At the r2SCAN+rVV10 level, tetragonal Y5AlTe4 (I4/m, no. 87) shows a mean ε2 over 800–2500 nm (interband only, no Drude term) of 10.
According to r2SCAN, monoclinic Y4NiSeS2 (P2/m, no. 10) has a mean ε2 over 800–2500 nm (interband only, no Drude term) of 20.
At the r2SCAN level, tetragonal Ru2FeSi (P4/mmm, no. 123) shows a mean ε2 over 800–2500 nm (interband only, no Drude term) of 19.
According to r2SCAN, tetragonal SrZn2Si2 (I4/mmm, no. 139) has a mean ε2 over 800–2500 nm (interband only, no Drude term) of 8.2.
At the r2SCAN level, tetragonal NiRu4Ir5 (P4/mmm, no. 123) shows a mean ε2 over 800–2500 nm (interband only, no Drude term) of 85.
At the r2SCAN level, hexagonal Zr3Nb2Ge3 (P63/mcm, no. 193) shows a mean ε2 over 800–2500 nm (interband only, no Drude term) of 30.
According to r2SCAN, tetragonal Nb2CrSi2 (P4/mbm, no. 127) has a mean ε2 over 800–2500 nm (interband only, no Drude term) of 29.
At the r2SCAN level, tetragonal Au8Zn (I4/mmm, no. 139) shows a mean ε2 over 800–2500 nm (interband only, no Drude term) of 16.
According to r2SCAN, hexagonal CaGaSi (P63/mmc, no. 194) has a mean ε2 over 800–2500 nm (interband only, no Drude term) of 11.
At the r2SCAN level, tetragonal Sr2MgAg3As4 (P-4m2, no. 115) shows a mean ε2 over 800–2500 nm (interband only, no Drude term) of 6.2.
According to r2SCAN, orthorhombic LaB2C (Pbam, no. 55) has a mean ε2 over 800–2500 nm (interband only, no Drude term) of 23.
According to r2SCAN, LaRhSi2 (R-3m) has a mean ε2 over 800–2500 nm (interband only, no Drude term) of 29.
At the r2SCAN level, hexagonal TiNb2Zn6 (P6/mmm, no. 191) shows a mean ε2 over 800–2500 nm (interband only, no Drude term) of 31.
According to r2SCAN, tetragonal Ta3Mo2Fe (P4/mmm, no. 123) has a mean ε2 over 800–2500 nm (interband only, no Drude term) of 53.
At the r2SCAN+rVV10 level, tetragonal LaSe2 (I4/mmm, no. 139) shows a mean ε2 over 800–2500 nm (interband only, no Drude term) of 3.2.
At the r2SCAN level, monoclinic Sc6Ge2SiS3 (C2/m, no. 12) shows a mean ε2 over 800–2500 nm (interband only, no Drude term) of 16.
At the r2SCAN level, WFeCo (Imma) shows a mean ε2 over 800–2500 nm (interband only, no Drude term) of 54.
At the r2SCAN level, Nb2V3Fe (P63/mmc) shows a mean ε2 over 800–2500 nm (interband only, no Drude term) of 47.
According to r2SCAN, tetragonal ZrTa2Pd9 (I4/mmm, no. 139) has a mean ε2 over 800–2500 nm (interband only, no Drude term) of 13.
According to r2SCAN, orthorhombic Zr2TiNiIr2Al3 (Amm2, no. 38) has a mean ε2 over 800–2500 nm (interband only, no Drude term) of 38.
According to r2SCAN, monoclinic HfTa3N6 (P21/m, no. 11) has a mean ε2 over 800–2500 nm (interband only, no Drude term) of 9.9.
According to r2SCAN+rVV10, tetragonal La2Sc2Sb2P (I4/mmm, no. 139) has a mean ε2 over 800–2500 nm (interband only, no Drude term) of 16.
At the r2SCAN level, orthorhombic MoPt2Ge2Si (Pmc21, no. 26) shows a mean ε2 over 800–2500 nm (interband only, no Drude term) of 13.
According to r2SCAN+rVV10, tetragonal La5Sb2NSe (P4/mmm, no. 123) has a mean ε2 over 800–2500 nm (interband only, no Drude term) of 18.